With r²SCAN, we obtain for Mg2MnWN4 in P21/m a conventional cell volume of 152.5 Å³ and a number of formula units Z of 2.
Calculations on ZrHf5C6 in C2/m, #12 with r²SCAN yield a conventional cell volume (Z = 2) of 302.2 Å³ and a volume per atom of 12.59 Å³.
Calculations on Al4Au2PtAg in P2_1, #4 with PBEsol (remark: doubtful: it relaxed to a cell whose proportions differ from the given one's by over 8%) yield a conventional cell volume of 265.6 Å³ and a number of atoms in the cell of 16.
With MACE-MPA-0 (machine-learned potential), we obtain for NiCoCe2N in P4/mmm, #123 a conventional cell volume (5 atoms) of 85.92 Å³.
Calculations on Ti2BaSrN4 in P4mm, #99 with r²SCAN yield a conventional cell volume of 122.4 Å³ and a number of formula units Z of 1.
With PBEsol, we obtain for PtRh2Mo3 in P-6m2, #187 a conventional cell volume (6 atoms) of 87.16 Å³.
Calculations on Ba2ZrTiO6 in Pmm2 with PBEsol yield a conventional cell volume (10 atoms) of 138.5 Å³ and a volume per atom of 13.85 Å³.
Calculations on green phase CuTm2BaO5 with PBE+D3 yield a conventional cell volume of 475.2 Å³, a number of formula units Z of 4 and a volume per atom of 13.20 Å³.
With PBEsol, we obtain for ordered Sn0.5Ge0.25Si0.25 in C222, #21 a conventional cell volume of 174.7 Å³ and a number of atoms in the cell of 8.
Calculations on NbTa3AsP3 in Cm, #8 with HSE06 yield a conventional cell volume (16 atoms) of 255.9 Å³.
With r2SCAN+rVV10, we obtain for Li3PdGa2Al3 in P-62m a conventional cell volume (9 atoms) of 137.1 Å³.
With PET-OMAD-S (machine-learned potential), we obtain for BScN2 in P-4m2, #115 a conventional cell volume of 38.22 Å³ and a number of atoms in the cell of 4.
Calculations on Ga2InLuO6 in R3, #146 with PBEsol yield a conventional cell volume (hexagonal axes) of 338.8 Å³ and a number of atoms in the cell of 30.
Calculations on RbO3 in P21/c with SevenNet-0 (machine-learned potential) yield a conventional cell volume of 304.9 Å³ and a number of atoms in the cell of 16.
With HISS, we obtain for Al2Nb3 in P4/mbm, #127 a conventional cell volume of 167.9 Å³, a number of formula units Z of 2 and a volume per atom of 16.79 Å³.
With PET-OMat-S (machine-learned potential), we obtain for ScBrI2 in P2_1/m, #11 (remark: doubtful: it relaxed to a cell whose proportions differ from the given one's by over 8%) a conventional cell volume of 393.9 Å³ and a number of formula units Z of 2.